According to r²SCAN+rVV10 with HSE06 band edges, PtO2(110) [Pnnm] with a NbN(10-10) [P-6m2] overlayer (remark: this method failed a lab check: a barrier's change between two metals on one substrate) has an electron barrier of 0.833 eV and a hole barrier of 1.28 eV. At the r2SCAN meta-GGA level, ordered Mg0.5Zn0.5O (space group #156) shows a bulk modulus of 137 GPa. According to vdW-DF-cx, the (111) surface of RhNi3 (space group Pm-3m) (6.2 Å film) has a work function of 4.90 eV. At the HSE06 hybrid DFT level, BiAg2RbCl6 (space group #146) shows a calculated band gap of 3.87 eV.